First-principles data

When Y2Cr2S5 (P2/c) is calculated with r2SCAN+rVV10, the volume of the unit cell (Z = 2) is 381.1 Å³.

We ran r2SCAN+D3(BJ) on ThBrCl (P2_1/m) and found that its unit cell volume is 168.0 Å³, its number of atoms in the cell is 6 and its volume per atom is 28.01 Å³.

When Mn3Cu (Pm-3m) is calculated with optB86b-vdW, the unit cell volume is 43.05 Å³ and the number of formula units Z is 1.

When PtB (I4/mmm) is calculated with TPSS, the volume of the unit cell is 110.2 Å³ and the number of atoms in the cell is 8.

We ran optB88-vdW on NbIr3 (Pm-3m) and found that its unit cell volume (4 atoms) is 61.02 Å³.

We ran r2SCAN meta-GGA on SnO2 (P4_2/nmc) (remark: doubtful) and found that its volume of the conventional unit cell is 68.39 Å³, its number of atoms in the cell is 6 and its volume per atom is 11.40 Å³.

We ran PET-MAD-S 1.6 (machine-learned potential) on Hg4ZnS5 (R3m) and found that its volume of the conventional unit cell (hexagonal axes) is 742.2 Å³ and its number of formula units Z is 3.

When Na12MgTe3F8 (I-43m) is calculated with r2SCAN meta-GGA, the volume of the unit cell (48 atoms) is 872.6 Å³ and the volume per atom is 18.18 Å³.

We ran SevenNet-0 (machine-learned potential) on Hf3ZrO8 (I-42m) and found that its cell volume is 273.5 Å³ and its number of formula units Z is 2.

When Mo3Pb (Pm-3n) is calculated with DFT-LDA, the cell volume (8 atoms) is 132.0 Å³ and the volume per atom is 16.50 Å³.

When B2 TiRu (Pm-3m) is calculated with MACE-MPA-0 (machine-learned potential), the unit cell volume (Z = 1) is 29.13 Å³ and the volume per atom is 14.56 Å³.

When NbW2RuC4 (Cmm2) is calculated with r2SCAN+SOC, the unit cell volume (16 atoms) is 167.3 Å³.

When GaB2N2P (Cm) is calculated with rev-vdW-DF2, the conventional cell volume (24 atoms) is 309.9 Å³.

We ran PET-OMAD-S (machine-learned potential) on InGaAl2N4 (Cm) and found that its volume of the unit cell is 190.4 Å³ and its number of atoms in the cell is 16.

When BPSe4 (I-4) is calculated with PET-OMat-S (machine-learned potential), the unit-cell volume is 289.9 Å³ and the number of atoms in the cell is 12.

We ran r2SCAN meta-GGA on NaBaRhH6 (F-43m) and found that its volume of the unit cell (Z = 4) is 470.2 Å³.